DFT results

| Compound | Symmetry | Case | Method | Remark | Result |
|---|---|---|---|---|---|
| HfP2S8 | C2/m, monoclinic | - | r2SCAN+rVV10 | - | principal component of the electric field gradient at the hafnium site 12.0 ×10²¹ V/m²; asymmetry parameter η of the Hf EFG tensor 0.71; magnitude of CQ(Hf) 980 MHz; highest-frequency Hf NQR line 199 MHz; principal component of the electric field gradient at the phosphorus site 2.45 ×10²¹ V/m²; asymmetry parameter η of the P EFG tensor 0.08 |
| In3AlSb3As | Cm | - | DFT-PBEsol | doubtful: the gap is so narrow that the bands may be crossed or inverted | theoretical band gap Eg 0.0 eV |
| Ga2Mn3NbC2 | P3m1, trigonal | spin polarization neglected | SOGGA | doubtful: it includes the strain energy of another functional's geometry | energy relative to the FM-initialized state 119.6 meV per Mn atom |
| ZnCdMg6O8 | P4/mmm, tetragonal | - | DFT-r2SCAN | - | rigidity modulus 105 GPa; tensile modulus 259 GPa; Poisson's ratio (μ) 0.24; theoretical density 4.70 g/cm3; hydrostatic bulk modulus 166 GPa; AU 0.15 |